Q: What does r²SCAN+rVV10 with HSE06 band edges give for the Cd_Sn defect in chalcopyrite SnCdP2 (under the most favorable growth conditions for the defect)?
A: The formation energy at the VBM for charge state +2 is 2.74 eV, the formation energy at the VBM for charge state +1 is 2.27 eV, the formation energy at the VBM for charge state 0 is 2.05 eV, the formation energy at the VBM for charge state -1 is 2.12 eV and the formation energy at the VBM for charge state -2 is 2.51 eV.

Q: What does r²SCAN+rVV10 give for orthorhombic ordered Ge0.75Si0.25Te (space group Pmn21)?
A: The energy separation between the two highest valence bands is 0.00 eV.